{"compound": "Rb2Li2PuO4", "space_group": "C2/m", "method": "DFT-r2SCAN", "unit cell volume (18 atoms) [Å³]": 271.6, "volume per atom [Å³]": 15.09}
{"compound": "Cs4RhO4", "space_group": "I4/m", "method": "DFT-HSE06", "remark": "not the ground state", "unit cell volume [Å³]": 455.5, "number of formula units Z": 2}
{"compound": "TiSn2S3Se3", "space_group": "P3m1", "method": "r²SCAN+D3(BJ)", "unit cell volume (Z = 1) [Å³]": 210.1}
{"compound": "RbKPdAs", "space_group": "Ama2, No. 40", "method": "r²SCAN+rVV10", "unit cell volume (Z = 4) [Å³]": 458.1, "volume per atom [Å³]": 28.63}
{"compound": "HfVO4", "space_group": "P2_1/c, No. 14", "method": "PET-OMat-S (machine-learned potential)", "unit cell volume [Å³]": 137.9, "number of atoms in the cell": 12}
{"compound": "Li4Fe3AlO8", "space_group": "R-3m", "method": "r²SCAN+U", "unit cell volume (hexagonal axes, Z = 3) [Å³]": 424.8}
{"compound": "AuSn3Se2", "space_group": "P4/nmm, No. 129", "method": "DFT-r2SCAN", "unit cell volume [Å³]": 346.3, "number of atoms in the cell": 12}
{"compound": "VO2(B)", "space_group": "C2/m, No. 12", "method": "r²SCANh", "unit cell volume [Å³]": 270.2, "number of formula units Z": 8, "volume per atom [Å³]": 11.26}